[r2SCAN+U] Ca16Fe5Ti11O47 (P1): ΔEf = -3.08 eV atom⁻¹
[r2SCAN+rVV10] Cs4LaU3Se8 (R-3m): magnitude of ms(U) with SOC = 2.53 μ_B, net μ_spin (SOC) = 8.66 μB per formula unit
[r2SCAN] KNa2AsO4 (I-42m): volume = 14.8 A^3/atom
[r2SCAN] Yb7Ni4InGe12 (P4/m): absorption cross section per particle volume (C_abs/V) for a small sphere immersed in water, 400 to 700 nm = 13 μm²/μm³, absorption cross section per particle volume (C_abs/V) for a small sphere immersed in water, 700 to 1350 nm = 5.4 μm²/μm³